DFT results

VRu2Ir [P1] by r²SCAN => unit-cell volume 108.4 Å³, number of formula units Z 2
CaI2 [P-3m1] by MACE-MPA-0 (a learned potential that was trained on PBE), at its own relaxed structure and not DFT's => unit cell volume 136.4 Å³, number of formula units Z 1
KNaAg4S3 [Cm] by PBEsol => unit cell volume (36 atoms) 754.6 Å³, volume per atom 20.96 Å³
ScHfN2 [P4/nmm] by r²SCAN => unit cell volume (Z = 2) 91.60 Å³
Fe2Co3Si [P-3m1] by TM => volume of the unit cell (Z = 1) 65.50 Å³
TiFe4Au [F-43m] by r²SCAN (remark: doubtful) => cell volume (Z = 4) 322.2 Å³
Hf2N [Pnnm] by r²SCAN => volume of the conventional unit cell (6 atoms) 91.92 Å³
La2Pd5Ge2 [P4/mmm] by r²SCAN => unit cell volume (Z = 1) 172.3 Å³, volume per atom 19.14 Å³